La2YP2 (P4/mbm) by r2SCAN+rVV10 => lanthanum electric field gradient (V_zz) -10.4 ×10²¹ V/m², La quadrupolar asymmetry parameter η_Q 0.48, La quadrupolar coupling magnitude 51.8 MHz, frequency of the uppermost La NQR line 10.8 MHz, yttrium electric field gradient (V_zz) 0.50 ×10²¹ V/m², Y quadrupolar asymmetry parameter η_Q 0.00
tetragonal NaGaPo2 (I4/mcm, tetragonal) by r2SCAN+rVV10 => sodium electric field gradient (V_zz) 0.22 ×10²¹ V/m², Na quadrupolar asymmetry parameter η_Q 0.00, Na quadrupolar coupling magnitude 0.546 MHz, frequency of the uppermost Na NQR line 0.273 MHz, Ga quadrupolar asymmetry parameter η_Q 0.00
tetragonal Cu5GaAl2 (I4/mmm, tetragonal) by r²SCAN => gallium electric field gradient (V_zz) 0.73 ×10²¹ V/m², Ga quadrupolar asymmetry parameter η_Q 0.00, Ga quadrupolar coupling magnitude 3.02 MHz, frequency of the uppermost Ga NQR line 1.51 MHz, aluminum electric field gradient (V_zz) -0.32 ×10²¹ V/m², Al quadrupolar asymmetry parameter η_Q 0.00
triclinic C12H13N5O2S (P-1, triclinic) by r2SCAN+rVV10 => sulfur electric field gradient (V_zz) 19.8 ×10²¹ V/m², S quadrupolar asymmetry parameter η_Q 0.79, S quadrupolar coupling magnitude 33.2 MHz, frequency of the uppermost S NQR line 18.3 MHz